First-principles data

FeNi (R-3m)
functional: PBEsol
unit cell volume (hexagonal axes, 12 atoms): 129.7 Å³

rutile-type Br2Ca
functional: PBEsol
unit cell volume: 196.7 Å³
number of formula units Z: 2

NaSe2Y (Pmmn)
functional: r2SCAN
unit cell volume (Z = 2): 205.1 Å³

Co4Ni5Pt (Amm2)
functional: PET-OMat-S (machine-learned potential)
unit cell volume (20 atoms): 227.3 Å³
volume per atom: 11.36 Å³

As3Ga2In3Sb2 (Imm2)
functional: r2SCAN+D4
unit cell volume: 565.9 Å³
number of formula units Z: 2
volume per atom: 28.29 Å³

C2CrN2Ti3 (P3m1)
functional: HISS+SOC
unit cell volume: 75.82 Å³
number of formula units Z: 1

RbClO4 (Pnna)
functional: r2SCAN
unit cell volume (24 atoms): 430.3 Å³

F2Li4Pd (I4/mmm)
functional: r2SCAN
unit cell volume (Z = 2): 152.7 Å³

B6La (Pm-3m)
functional: r2SCAN
unit cell volume (7 atoms): 71.61 Å³

NbSe2Sn (P-6m2)
functional: r2SCAN
unit cell volume (4 atoms): 94.92 Å³

LiLuAg (P-62m)
functional: HSE06
unit cell volume (Z = 3): 194.7 Å³
volume per atom: 21.63 Å³

FeMn2WZr2 (Cmcm)
functional: r2SCAN
unit cell volume (Z = 4): 391.4 Å³

OSTi2 (Imm2)
functional: SevenNet-0+D3(BJ) (machine-learned potential)
unit cell volume: 97.43 Å³
number of atoms in the cell: 8

ScGaAl2O6 (C2/c)
functional: r2SCAN
unit cell volume (Z = 4): 424.8 Å³

AlLiSe2 (Fdd2)
functional: PBEsol
unit cell volume (32 atoms): 733.9 Å³

Pd5Si2 (C2/c)
functional: r2SCAN
unit cell volume (Z = 4): 413.0 Å³
volume per atom: 14.75 Å³

InWO (R-3m)
functional: r2SCAN
unit cell volume (hexagonal axes): 296.8 Å³
number of formula units Z: 6
volume per atom: 16.49 Å³

NaPSr (P-62m)
functional: PBEsol
unit cell volume (9 atoms): 223.1 Å³
volume per atom: 24.79 Å³

SiAs (I4mm)
functional: PET-OMat-S (machine-learned potential)
unit cell volume (Z = 2): 75.57 Å³

Ge2SiTa3Ti3 (P-62m)
functional: OFR2
unit cell volume: 142.6 Å³
number of formula units Z: 1
volume per atom: 15.85 Å³

ScPdSn (P-62c)
functional: r2SCAN
unit cell volume (18 atoms): 349.9 Å³
volume per atom: 19.44 Å³

GeTi2 (P63/mmc)
functional: r2SCAN
unit cell volume (Z = 2): 93.72 Å³

CNTaW (Cm)
functional: PET-MAD-S 1.6 (machine-learned potential)
unit cell volume: 85.54 Å³
number of formula units Z: 2
volume per atom: 10.69 Å³

Cd2SeTe (P3m1)
functional: PBEsol
unit cell volume: 124.3 Å³
number of formula units Z: 1